According to DFT (r2SCAN), orthorhombic intermetallic Ag5Au6Al (#65) (remark: metallic, and in good metals electrons carry most of the heat) has a B/G ratio of 5.35, a speed of sound (longitudinal) of 3.37 km s⁻¹, a S-wave velocity V_S of 1.30 km s⁻¹, a Debye-averaged speed of sound of 1.48 km s⁻¹, a θ_D of 171 K and a minimum lattice contribution to the thermal conductivity of 0.50 W m-1 K-1.